First-principles data

* BiSb$_3$S$_6$ in P2$_1$/m, monoclinic: r2SCAN+rVV10 cell volume V 499.2 Å³, number of formula units Z 2, volume per atom 24.96 Å³
* Ge$_3$Pb$_3$C$_2$ in Cm, monoclinic: HSE cell volume V 348.9 Å³, number of formula units Z 2, volume per atom 21.81 Å³
* Pb$_4$CdS$_2$Te$_3$ in Cm, monoclinic: GGA-PBEsol cell volume V (Z = 2) 585.1 Å³
* Na$_4$In$_2$PSb in Amm2, orthorhombic: GGA-PBEsol cell volume V 411.1 Å³, number of formula units Z 2
* NbIrGe in P-42m: r²SCAN cell volume V 219.5 Å³, number of formula units Z 4
* Tl$_2$Pd$_3$Se$_4$ in Fmmm, orthorhombic: HSE cell volume V 907.5 Å³, number of atoms in the cell 36
* CdHgZn$_2$TeSe$_3$ in Cm, monoclinic: HSE cell volume V 439.9 Å³, number of formula units Z 2
* Tl$_4$Bi$_3$Sb in I4/mmm, tetragonal: HSE cell volume V (16 atoms) 497.4 Å³
* Hg$_3$ZnSe$_4$ in I$\bar{4}$2m, tetragonal: GAM cell volume V 489.9 Å³, number of formula units Z 2
* barium trisulfide in P$\bar{4}$2$_1$m, tetragonal: r2SCAN+rVV10 cell volume V 196.6 Å³, number of formula units Z 2
* La$_2$Rh$_3$Cu$_7$ in P2/m, monoclinic: r²SCAN cell volume V (12 atoms) 190.2 Å³
* Rb$_4$CuCdSnSb in Pmma, orthorhombic: r²SCAN cell volume V 626.9 Å³, number of atoms in the cell 16
* Ag$_5$FBr$_4$ in I4/mmm, tetragonal: GGA-PBEsol cell volume V 451.1 Å³, number of formula units Z 2, volume per atom 22.55 Å³
* Al$_4$GeC$_2$ in Fd$\bar{3}$m, cubic: r²SCAN cell volume V 782.3 Å³, number of formula units Z 8
* Mo$_{41}$C$_{38}$ in Imm2, orthorhombic: GGA-PBEsol cell volume V 1638 Å³, number of formula units Z 2
* Ti3VRh2 in Cmmm: r²SCAN cell volume V (Z = 2) 176.3 Å³
* TaVO$_5$ in Pmm2, orthorhombic: LDA cell volume V (Z = 2) 153.3 Å³
* BaAgAu2Ga in I-4m2: AM05 cell volume V 231.4 Å³, number of atoms in the cell 10
* Hf$_2$RhAu$_3$ in P4mm, tetragonal: r2SCAN-L cell volume V (6 atoms) 108.0 Å³
* Hf$_4$C$_2$BiS in P$\bar{6}$m2, hexagonal: r²SCAN cell volume V 131.8 Å³, number of formula units Z 1, volume per atom 16.48 Å³
* CaMgO2 in P4/mmm: MACE-MPA-0 (machine-learned potential) cell volume V 48.51 Å³, number of atoms in the cell 4
* cobalt diantimonide in I4/mcm, tetragonal: GGA-PBEsol cell volume V (12 atoms) 224.3 Å³
* CoPdBiAs in Pmm2, orthorhombic: GGA-PBEsol cell volume V (Z = 2) 141.3 Å³
* HfNbN$_2$ in P$\bar{6}$m2, hexagonal: GGA-PBEsol cell volume V (Z = 1) 43.41 Å³